Calculated properties

compound  symmetry  functional  single-layer strain on separation from the parent crystal [%]  interlayer d-spacing of the bulk [Å]  shortest interlayer contact [Å]
PtTe  R-3m  r2SCAN+rVV10  -1.1  6.74  3.61
Ca2NiGa  R3m  r2SCAN+rVV10  1.4  7.29  4.22